DFT results

Calculations on BiK2SbTe4 [R-3m, No. 166] with r²SCAN yield a net magnetisation per formula unit of 0.00 Bohr magnetons. With MS0, we obtain for MgNiO6Sn2 [R3, No. 146] (remark: another spin order may be lower) a total magnetic moment of 2.0 μB/formula unit. With r2SCAN+U, we obtain for KO6OsSrTi [F-43m, No. 216] a net moment per formula unit of 0.00 μB. With rev-vdW-DF2, we obtain for CdGa4Sb4Se [R3m, No. 160] a net magnetic moment of 0.00 μB/formula unit. With r²SCAN, we obtain for Ac2LiO6Ru [P2_1/c, No. 14] a total spin moment of 0.00 μB per formula unit. Calculations on BaMg16Te32Zn15 [C2, No. 5] with HSEsol yield a net magnetic moment of 0.00 μB/formula unit. With r²SCAN, we obtain for Lu4O9Sr3 [R32, No. 155] a magnetic moment of 0.00 μB per formula unit. Calculations on IrO6Sr2Ti [Fm-3m, No. 225] with r²SCAN yield a total spin moment of 1.0 μB per formula unit. Calculations on HgBe12S13 [R3] with HSE06 yield a total spin moment of 0.00 μB per formula unit. Calculations on S12Ti7 [P-1, No. 2] with r²SCAN yield a total spin moment of 0.00 μB/formula unit. With r²SCAN, we obtain for MnAgIn2Se2S2 [Fmm2] (remark: another spin order may be lower) a total spin moment of 4.45 μB/formula unit. With PBE, we obtain for AlCo2Pt [Pmmm, No. 47] (remark: another spin order may be lower) a total spin moment of 2.57 μB/formula unit. Calculations on LaN8Np3Sr2 [Cm, No. 8] with r²SCAN yield a total magnetic moment of 2.00 μB/formula unit. Calculations on Hf2O3Te [Pca2_1, No. 29] with r2SCAN+rVV10 yield a magnetic moment per formula unit of 0.00 μB. With r2SCAN+rVV10, we obtain for Ag2MnSe4Sn [I-42m, No. 121] (remark: other calculations of this phase find no net moment) a net magnetic moment of 5.00 μB per formula unit. Calculations on CuFe3Zn4 [Im-3m, No. 229] with LDA (remark: not the ground state) yield a net magnetic moment of 0.00 μB/formula unit. Calculations on CsFeI4 [Ccce, No. 68] with r2SCAN+U+rVV10 yield a total spin moment of 0.00 μB/formula unit. Calculations on Sn2GeO6 [P42/mnm] with r²SCAN yield a magnetic moment of 0.00 μB/formula unit. Calculations on Co2LiO8P2 [C2, No. 5] with r²SCAN yield a net magnetic moment of 0.00 μB per formula unit. Calculations on KNaSnZn [Pmmn, No. 59] with r2SCAN+rVV10 yield a net magnetic moment of 0.00 μB per formula unit. With WC, we obtain for F6MnV [R-3, No. 148] (remark: other calculations of this phase find no net moment) a net magnetic moment of 6.0 μB/formula unit. Calculations on CrPb4 [Im-3m] with AM05 (remark: not the ground state) yield a total spin moment per formula unit of 3.33 μB. With r²SCAN, we obtain for MnN4PZn2 [Amm2, No. 38] a magnetic moment of 0.00 μB/formula unit. Calculations on TaTeW [P4/nmm, No. 129] with r2SCAN+rVV10 yield a total spin moment of 0.00 μB per formula unit. Calculations on Na3O14V5 [P31m, No. 157] with r²SCAN yield a total spin moment of 0.00 μB per formula unit. Calculations on Mo2N6Nb5Pd2 [P3m1, No. 156] with r2SCAN+rVV10 yield a magnetic moment of 0.00 μB per formula unit. Calculations on F4MgSr [Cmc2_1, No. 36] with r²SCAN yield a net moment of 0.00 μB/formula unit. With HSE06, we obtain for Mg2O5Te [Cmcm, No. 63] a magnetic moment of 0.00 μB/formula unit. Calculations on Cs2F5MoO [I4mm, No. 107] with RS-DDH (remark: another spin order may be lower) yield a total magnetic moment per formula unit of 1.00 μB. Calculations on Cu2I4Mn [I-42m, No. 121] with PBEsol yield a magnetic moment per formula unit of 0.00 μB. With r2SCAN+rVV10, we obtain for C4HgSr [P6/mmm, No. 191] a magnetic moment of 0.00 μB/formula unit. Calculations on YGaO3 [R3c] with r²SCAN yield a net magnetic moment of 0.00 μB/formula unit.